DFT results

strontium copper ruthenium oxide (SrCu3Ru4O12) (space group Im-3) by r2SCAN => formation energy per atom -1.3 eV atom⁻¹
zirconium molybdenum oxide (ZrMoO5) (space group Pnma) by r²SCANh => formation energy per atom -2.7 eV atom⁻¹
BaCdGa (space group P63/mmc) by PBEsol => formation energy per atom -0.3 eV atom⁻¹
Ca2MgRh4Sb3 (space group P-4m2) by r2SCAN => formation energy per atom -0.8 eV atom⁻¹
cesium tantalum fluoride (CsTaF6) (space group R-3m) by r²SCAN+rVV10 (remark: doubtful: it includes the strain energy of another functional's geometry) => formation energy per atom -3.5 eV atom⁻¹
Ba2CuTaTe5 (space group P1) by r2SCAN => formation energy per atom -1.1 eV atom⁻¹
barium gallium silicide (Ba2Ga3Si) (space group P-6m2) by r2SCAN => formation energy per atom -0.6 eV atom⁻¹
intermetallic YMn2Al5 (space group I4/mmm) by r2SCAN => formation energy per atom -0.3 eV atom⁻¹